Computed values

r2SCAN gives Sc3P2S (Immm) a magnetic moment of 0.00 μB per formula unit.
PBE+U gives Fe2NiP2O8 (P21/c) a magnetic moment of 0.00 μB per formula unit.
r2SCAN predicts that NaAsSe2 (Pm, no. 6) has a magnetic moment of 0.00 μB per formula unit.
r²SCAN+rVV10 predicts that MnWSiS6 (P-1, no. 2) (remark: the magnetic order is undecided) has a magnetic moment of 0.00 μB per formula unit.